Co4V3TiSi4 (Pm, #6) by PET-OMat-S (machine-learned potential) -> conventional cell volume 147.5 Å³, number of formula units Z 1
PtPdSi2 (Pmn2_1, #31) by MACE-MPA-0 (machine-learned potential) -> volume of the conventional unit cell (8 atoms) 119.6 Å³
LiO8 (C2) by r2SCAN meta-GGA -> unit cell volume (Z = 2) 182.7 Å³
Ca2ICl3 (Cm, #8) by PET-MAD-S 1.6+D3(BJ) (machine-learned potential) -> volume of the unit cell 752.3 Å³, number of formula units Z 4